Simulation summary

Q: What does HSE06 hybrid DFT give for Cd7MgS6Se2 (P3m1)?
A: The volume of the unit cell is 416.8 Å³ and the number of atoms in the cell is 16.

Task: estimate the DFT (PBEsol) result for PtCuPTe₂ (Cmc2₁, #36).
Answer: unit cell volume 422.4 Å³ and number of formula units Z 4

Task: estimate the r2SCAN meta-GGA result for K₂TiF₆ (potassium hexafluorotitanate) (P6₃mc, #186).
Answer: cell volume V 267.8 Å³, number of formula units Z 2 and volume per atom 14.88 Å³

Q: What does r2SCAN meta-GGA give for Cs2K2CdP2 (R-3m)?
A: The unit cell volume (hexagonal axes, Z = 3) is 863.7 Å³ and the volume per atom is 41.13 Å³.